Simulation summary

Within hybrid DFT (HSE06), interstitial Sc in CdSc2Se4 (Fd-3m) is found to have a transition level above valence band (+3/+2) of 1.07 eV and a transition level below conduction band (+3/+2) of 0.29 eV.
Within DFT (r2SCAN), Ni5HfGe (P4/mmm) is found to have a theoretical band gap of 0.00 eV.
Within DFT (r2SCAN), Cu2YGe2 (I4/mmm) is found to have a phonon energy below which half of the resistivity at 77 K lies of 12 meV.
Within DFT (r2SCAN), Ru4ZnAl5 (P4/mmm) is found to have a formation energy of -0.62 eV/atom.
Within DFT (r2SCAN), ZnGa4As4S (R3m) is found to have a formation energy of -0.54 eV/atom.
Within r²SCAN+U+rVV10 shifted to the HSE06 gap, Co2CaTlBr8 (P-1) is found to have a refractive index at 589 nm (at 42° from c) of 1.72, a refractive index at 589 nm (at 29° from b) of 1.82 and a refractive index at 589 nm (at 40° from a) of 2.00.
Within r²SCAN with HSE06 band edges, W_Ta in TaSr2N3 (C2/c) (in the growth that favours it most) is found to have a formation energy with Fermi level at valence band top (charge +1) of -1.96 eV and a formation energy with Fermi level at valence band top (charge -1) of 3.87 eV.
Within hybrid DFT (HSE06), Al2Ru (Fddd) (-0.75% uniaxial strain along [010]) is found to have a lowest optical phonon at the zone centre (negative if imaginary) of 133.7 cm⁻¹.
Within r²SCAN+rVV10, C32H16GeI2N8 (P-1) is found to have a distance to the next valence band of 0.43 eV.
Within DFT (r2SCAN), Ba2SrMoO6 (P21/c) is found to have an electron mass (along b) of 0.86 m_e, an electron mass (at 12° from a) of 0.95 m_e and an electron mass (at 12° from the normal to the ab plane) of 1.4 m_e.
PuFeCsCl6 (C2) was studied in r²SCAN+U+rVV10 shifted to the HSE06 gap, where its onset of direct absorption at 1 per μm equals 4.60 eV, its theoretical onset above band gap equals 1.18 eV, its onset of direct absorption at 10 per μm equals 6.13 eV, its direct absorption at 589 nm equals 0.00 per μm and its efficiency of an ideal solar cell 0.5 μm thick by direct absorption equals 0.2 %.
BiBa2GeS5 (Cmc21) was studied in r²SCAN+rVV10, where its formation energy equals -1.39 eV/atom.
NpSr2Cs3O6 (C2/m) was studied in DFT (r2SCAN), where its sizes of spin moments (with spin-orbit coupling, Np) equals 1.69 μB and its net spin moment (with spin-orbit coupling) equals 1.86 μB per formula unit.
ScMgRbBr6 (P-31c) was studied in r²SCAN+rVV10, where its quadrupole coupling size (Mg) equals 0.251 MHz, its highest NQR line (Mg) equals 0.075 MHz, its field gradient Vzz (Sc) equals -0.12 ×10²¹ V/m², its field gradient's asymmetry (Sc) equals 0.00, its quadrupole coupling size (Sc) equals 0.638 MHz and its highest NQR line (Sc) equals 0.137 MHz.
WMnAs2 (Pmn21) was studied in DFT (r2SCAN), where its field gradient Vzz (W) equals 12.8 ×10²¹ V/m², its field gradient's asymmetry (W) equals 0.56, its field gradient Vzz (Mn) equals 1.41 ×10²¹ V/m², its field gradient's asymmetry (Mn) equals 0.16, its quadrupole coupling size (Mn) equals 11.3 MHz and its highest NQR line (Mn) equals 3.36 MHz.
Within r²SCAN+rVV10 shifted to the HSE06 gap, C5H6O4 (P-1) is found to have an onset of direct absorption at 1 per μm of 5.18 eV, a theoretical onset above band gap of 0.06 eV, an onset of direct absorption at 10 per μm of 5.19 eV, a direct absorption at 589 nm of 0.00 per μm and an efficiency of an ideal solar cell 0.5 μm thick by direct absorption of 0.0 %.